Calculated properties

Task: estimate the PBEsol result for InCuMg$_{2}$S$_{4}$ (I$\bar{4}$2m).
Answer: volume of the unit cell (16 atoms) 345.9 Å³

Q: What does PET-OMAD-S (machine-learned potential) give for Al$_{4}$PAs$_{2}$Sb (Pm)?
A: The unit-cell volume is 188.9 Å³ and the number of formula units Z is 1.